Calculated properties

HSE06 gives CaIn2Sb (space group P4/mmm) a mean atomic volume of 27.3 A^3/atom.
r2SCAN shifted to the HSE06 gap predicts that Ag4 Cd1 Ge2 S7 (space group Cc) has a refractive index n_b at 589 nm of 2.75, a refractive index at 589 nm for light polarized at 36° to a of 2.78 and a n at 589 nm along the indicatrix axis 39° from the crystallographic c axis of 2.88.
r2SCAN+rVV10 gives Rb2SiS3 (space group C2/m) a rate of change of the band gap with pressure of 7.9 meV/GPa, a calculated hydrostatic deformation potential of the gap (dE_g/dlnV) of -0.16 eV, a calculated change in the smallest direct energy gap per unit volumetric strain of -0.65 eV and a bulk modulus B of 20.6 GPa.
r2SCAN predicts that Al2 Cr1 Pd1 (space group P4/mmm) has an average imaginary part of the interband relative permittivity (800–2500 nm) of 15.
DD-r2SCANH gives Mg1 O2 Sr1 (space group P4/nmm) a calculated band gap of 6.31 eV.
PBEsol predicts that Mn2 Ni2 Pd1 Pt1 (space group P4/mmm) has a lattice parameter a of 2.767 Å, a cell parameter along the c axis of 10.13 Å, a mass per unit volume of 11.32 g/cm^3, an average nearest-neighbor distance ⟨d_NN⟩ of 2.528 Å, a shortest Pd–neighbor distance in the first coordination shell of 2.673 Å and a longest Pd bond length in the first coordination shell of 2.767 Å.
PET-MAD-S 1.6+D3(BJ) (machine-learned potential) predicts that C1 F2 Sc2 (space group R-3m) (+2.25% (0001) biaxial strain, out-of-plane dimension fixed) has a frequency of the lowest Γ-point optical mode (negative values denote imaginary frequencies) of 167.3 cm⁻¹.
r2SCAN + SOC gives Cs2AgBiF6 (space group Fm-3m) a valence-band spin-splitting energy of 0.00 meV, a valence-band spin-splitting constant of 0.00 eV Å, a spin splitting of the conduction band of 0.00 meV and a spin-splitting coefficient α for conduction electrons of 0.00 eV Å.
PBEsol predicts that Ag2 Hg1 O4 (space group I4_1/a) has an enthalpy of formation of -0.16 eV/atom.
r2SCAN+rVV10 with HSE06 band edges predicts that a LaN (100)/CaSb2O6 (10-12) heterostructure has an E_v(film) - E_v(substrate) of 4.04 eV and an E_c(film) - E_c(substrate) of -0.120 eV.
r2SCAN+rVV10 gives S1 Sr3 Te2 (space group I4/mmm) (evaluated at temperature T = 300 K) an ω at 50% κ_ph accumulation (100 nm grains) of 69 cm⁻¹ and an ω at 90% κ_ph accumulation (100 nm grains) of 109 cm⁻¹.
r2SCAN+rVV10 gives Ti0.23Ta0.22Te0.55O2.11 glass (remark: a learned potential made the glass) a dens. of 5.65 g/cm^3.